When Mn [P6/mmm] is calculated with MEAM (force field), the cell volume V is 37.75 Å³ and the number of atoms in the cell is 3.
We ran r²SCAN-L on MgTa2O6 [Imm2] and found that its unit cell volume (Z = 2) is 218.2 Å³.
When BaLa5S6 [C2/m] is calculated with r²SCAN+rVV10, the unit-cell volume (24 atoms) is 628.1 Å³ and the volume per atom is 26.17 Å³.
We ran DFT-r2SCAN on MoRh2Pt2 [C2/m] and found that its cell volume is 146.1 Å³ and its number of atoms in the cell is 10.
We ran SevenNet-0 (machine-learned potential) on IrCu2Al [F-43m] and found that its conventional cell volume (Z = 4) is 208.8 Å³.
We ran DFT-r2SCAN on W7Ir [Pm-3] and found that its unit cell volume (Z = 1) is 126.3 Å³.
We ran MACE-MPA-0+D3(BJ) (machine-learned potential) on Lu2InGaSe6 [P-6m2] and found that its volume of the unit cell (10 atoms) is 262.8 Å³.
When BaNb5O8 [P4/m] is calculated with DFT-r2SCAN, the cell volume V (14 atoms) is 180.6 Å³.